Calculated properties

| formula | symmetry | case | method | remark | result |
|---|---|---|---|---|---|
| Ba3Pt2ZrO9 | P63/mmc | holes | HSE06+SOC | - | Seebeck coefficient at 300 K (doping 1e+18 per cm³) 704 μV/K; Seebeck coefficient at 300 K (doping 1e+19 per cm³) 506 μV/K; Seebeck coefficient at 300 K (doping 1e+20 per cm³) 308 μV/K |
| Cs3BAs2 | C2/c | electrons in the conduction band | HSE06+SOC | - | Seebeck coefficient at 300 K (doping 1e+18 per cm³) -507 μV/K; Seebeck coefficient at 300 K (doping 1e+19 per cm³) -314 μV/K; Seebeck coefficient at 300 K (doping 1e+20 per cm³) -145 μV/K; Seebeck coefficient at 300 K (doping 1e+21 per cm³) -41 μV/K |
| AgAlSiS4 | I-4 | p-type transport | HSE06+SOC | - | Seebeck coefficient at 300 K (doping 1e+18 per cm³) 710 μV/K; Seebeck coefficient at 300 K (doping 1e+19 per cm³) 513 μV/K; Seebeck coefficient at 300 K (doping 1e+20 per cm³) 319 μV/K; Seebeck coefficient at 300 K (doping 1e+21 per cm³) 148 μV/K |
| orthorhombic silver tantalate | - | p-type transport | HSE06+SOC | - | Seebeck coefficient at 300 K (doping 1e+18 per cm³) 672 μV/K; Seebeck coefficient at 300 K (doping 1e+19 per cm³) 476 μV/K; Seebeck coefficient at 300 K (doping 1e+20 per cm³) 302 μV/K; Seebeck coefficient at 300 K (doping 1e+21 per cm³) 178 μV/K |
| SnICl | Pnma | p-type transport | HSE06+SOC | - | Seebeck coefficient at 300 K (doping 1e+18 per cm³) 665 μV/K; Seebeck coefficient at 300 K (doping 1e+19 per cm³) 467 μV/K; Seebeck coefficient at 300 K (doping 1e+20 per cm³) 271 μV/K; Seebeck coefficient at 300 K (doping 1e+21 per cm³) 97 μV/K |
| rock-salt barium oxide | Fm-3m | electrons in the conduction band | r2SCAN+SOC | - | Seebeck coefficient at 300 K (doping 1e+18 per cm³) -515 μV/K; Seebeck coefficient at 300 K (doping 1e+19 per cm³) -319 μV/K; Seebeck coefficient at 300 K (doping 1e+20 per cm³) -140 μV/K; Seebeck coefficient at 300 K (doping 1e+21 per cm³) -36 μV/K |
| ordered Ba0.2Sr0.8O | C2/m | p-type transport | HSE06+SOC | - | Seebeck coefficient at 300 K (doping 1e+18 per cm³) 698 μV/K; Seebeck coefficient at 300 K (doping 1e+19 per cm³) 501 μV/K; Seebeck coefficient at 300 K (doping 1e+20 per cm³) 309 μV/K; Seebeck coefficient at 300 K (doping 1e+21 per cm³) 152 μV/K |
| 2H-silver gallium oxide | P63/mmc | p-type transport | r2SCAN+SOC | The undoped crystal's own electrons and holes change the coefficient by 10 μV/K or more up to 10¹⁸ per cm³ at 900 K, and the second set's often at heavier doping and lower temperature too. Those values hang on the gap, and on giving electrons and holes the same relaxation time. r2SCAN usually makes a gap too narrow. HSE06 gives these bands a gap of 2.05 eV | Seebeck coefficient at 300 K (doping 1e+18 per cm³) 749 μV/K; Seebeck coefficient at 300 K (doping 1e+19 per cm³) 551 μV/K; Seebeck coefficient at 300 K (doping 1e+20 per cm³) 355 μV/K; Seebeck coefficient at 300 K (doping 1e+21 per cm³) 173 μV/K |
| BaMg2(PO4)2 | R-3 | electrons in the conduction band | r2SCAN+SOC | - | Seebeck coefficient at 300 K (doping 1e+18 per cm³) -389 μV/K; Seebeck coefficient at 300 K (doping 1e+19 per cm³) -199 μV/K; Seebeck coefficient at 300 K (doping 1e+20 per cm³) -61 μV/K |
| ordered PbZr0.5Ti0.5O3 | Cm | p-type transport | r2SCAN+SOC | - | Seebeck coefficient at 300 K (doping 1e+18 per cm³) 450 μV/K; Seebeck coefficient at 300 K (doping 1e+19 per cm³) 256 μV/K; Seebeck coefficient at 300 K (doping 1e+20 per cm³) 97 μV/K; Seebeck coefficient at 300 K (doping 1e+21 per cm³) 61 μV/K |
| BaAg2Se2 | P-3m1 | holes | HSE06+SOC | - | Seebeck coefficient at 300 K (doping 1e+18 per cm³) 421 μV/K; Seebeck coefficient at 300 K (doping 1e+19 per cm³) 242 μV/K; Seebeck coefficient at 300 K (doping 1e+20 per cm³) 126 μV/K; Seebeck coefficient at 300 K (doping 1e+21 per cm³) 53 μV/K |
| Rb3Au3Sb2 | R-3m | p-type transport | HSE06+SOC | - | Seebeck coefficient at 300 K (doping 1e+18 per cm³) 612 μV/K; Seebeck coefficient at 300 K (doping 1e+19 per cm³) 414 μV/K; Seebeck coefficient at 300 K (doping 1e+20 per cm³) 219 μV/K; Seebeck coefficient at 300 K (doping 1e+21 per cm³) 48 μV/K |
| double perovskite Sr2YSbO6 | - | p-type transport | HSE06+SOC | The holes are so heavy that they may hop rather than move in bands, which the calculation assumes | Seebeck coefficient at 300 K (doping 1e+18 per cm³) 786 μV/K; Seebeck coefficient at 300 K (doping 1e+19 per cm³) 588 μV/K; Seebeck coefficient at 300 K (doping 1e+20 per cm³) 390 μV/K; Seebeck coefficient at 300 K (doping 1e+21 per cm³) 199 μV/K |
| MgZn2S3 | Imm2 | electrons in the conduction band | HSE06+SOC | - | Seebeck coefficient at 300 K (doping 1e+18 per cm³) -302 μV/K; Seebeck coefficient at 300 K (doping 1e+19 per cm³) -127 μV/K; Seebeck coefficient at 300 K (doping 1e+20 per cm³) -33 μV/K |
| MgZn3Te4 | I-42m | holes | HSE06+SOC | - | Seebeck coefficient at 300 K (doping 1e+18 per cm³) 474 μV/K; Seebeck coefficient at 300 K (doping 1e+19 per cm³) 279 μV/K; Seebeck coefficient at 300 K (doping 1e+20 per cm³) 112 μV/K; Seebeck coefficient at 300 K (doping 1e+21 per cm³) 31 μV/K |
| BiCdS2Br | C2/m | p-type transport | r2SCAN+SOC | - | Seebeck coefficient at 300 K (doping 1e+18 per cm³) 572 μV/K; Seebeck coefficient at 300 K (doping 1e+19 per cm³) 378 μV/K; Seebeck coefficient at 300 K (doping 1e+20 per cm³) 215 μV/K; Seebeck coefficient at 300 K (doping 1e+21 per cm³) 93 μV/K |
| YAgS2 | P3m1 | electrons | r2SCAN+SOC | - | Seebeck coefficient at 300 K (doping 1e+18 per cm³) -622 μV/K; Seebeck coefficient at 300 K (doping 1e+19 per cm³) -424 μV/K; Seebeck coefficient at 300 K (doping 1e+20 per cm³) -233 μV/K; Seebeck coefficient at 300 K (doping 1e+21 per cm³) -87 μV/K |
| HgVO3 | P-1 | electrons in the conduction band | HSE06+SOC | - | Seebeck coefficient at 300 K (doping 1e+18 per cm³) -608 μV/K; Seebeck coefficient at 300 K (doping 1e+19 per cm³) -411 μV/K; Seebeck coefficient at 300 K (doping 1e+20 per cm³) -222 μV/K; Seebeck coefficient at 300 K (doping 1e+21 per cm³) -78 μV/K |
| K2Cd2O3 | P21/c | electrons | r2SCAN+SOC | - | Seebeck coefficient at 300 K (doping 1e+18 per cm³) -317 μV/K; Seebeck coefficient at 300 K (doping 1e+19 per cm³) -139 μV/K; Seebeck coefficient at 300 K (doping 1e+20 per cm³) -39 μV/K |
| BaAg2SnSe2S2 | C2 | electrons in the conduction band | r2SCAN+SOC | The undoped crystal's own electrons and holes change the coefficient by 10 μV/K or more up to 10¹⁸ per cm³ at 900 K, and the second set's often at heavier doping and lower temperature too. Those values hang on the gap, and on giving electrons and holes the same relaxation time. r2SCAN usually makes a gap too narrow. HSE06 gives these bands a gap of 1.10 eV | Seebeck coefficient at 300 K (doping 1e+18 per cm³) -341 μV/K; Seebeck coefficient at 300 K (doping 1e+19 per cm³) -158 μV/K; Seebeck coefficient at 300 K (doping 1e+20 per cm³) -45 μV/K |
| cobalt sulfarsenide (CoAsS) | P213 | p-type transport | r2SCAN+SOC | The undoped crystal's own electrons and holes change the coefficient by 10 μV/K or more up to 10¹⁸ per cm³ at 900 K, and the second set's often at heavier doping and lower temperature too. Those values hang on the gap, and on giving electrons and holes the same relaxation time. r2SCAN usually makes a gap too narrow. HSE06 gives these bands a gap of 1.72 eV | Seebeck coefficient at 300 K (doping 1e+18 per cm³) 602 μV/K; Seebeck coefficient at 300 K (doping 1e+19 per cm³) 405 μV/K; Seebeck coefficient at 300 K (doping 1e+20 per cm³) 222 μV/K; Seebeck coefficient at 300 K (doping 1e+21 per cm³) 79 μV/K |
| C6H6CdINO3 | P-1 | p-type transport | HSE06+SOC | The holes are so heavy that they may hop rather than move in bands, which the calculation assumes | Seebeck coefficient at 300 K (doping 1e+18 per cm³) 720 μV/K; Seebeck coefficient at 300 K (doping 1e+19 per cm³) 522 μV/K; Seebeck coefficient at 300 K (doping 1e+20 per cm³) 322 μV/K; Seebeck coefficient at 300 K (doping 1e+21 per cm³) 108 μV/K |
| eulytine (bismuth orthosilicate) | - | p-type transport | r2SCAN+SOC | - | Seebeck coefficient at 300 K (doping 1e+18 per cm³) 615 μV/K; Seebeck coefficient at 300 K (doping 1e+19 per cm³) 417 μV/K; Seebeck coefficient at 300 K (doping 1e+20 per cm³) 226 μV/K; Seebeck coefficient at 300 K (doping 1e+21 per cm³) 75 μV/K |
| bismuth tellurochloride (BiTeCl) | P63mc | electrons in the conduction band | HSE06+SOC | - | Seebeck coefficient at 300 K (doping 1e+18 per cm³) -334 μV/K; Seebeck coefficient at 300 K (doping 1e+19 per cm³) -151 μV/K; Seebeck coefficient at 300 K (doping 1e+20 per cm³) -50 μV/K |